Computed values

| formula | space group | functional | result |
|---|---|---|---|
| Fe₄ReTi | F-43m | DFT (PBEsol) | unit cell volume (24 atoms) 280.3 Å³; volume per atom 11.68 Å³ |
| Sn₂ZrTe₆ | P-31m | optB88-vdW | unit cell volume 291.6 Å³; number of atoms in the cell 9 |
| monoclinic cobalt diarsenide | - | DFT (PBEsol) | conventional cell volume (12 atoms) 180.4 Å³ |
| SnCr₂CdO₆ | R3 | r2SCAN meta-GGA | unit cell volume (hexagonal axes) 331.1 Å³; number of atoms in the cell 30; volume per atom 11.04 Å³ |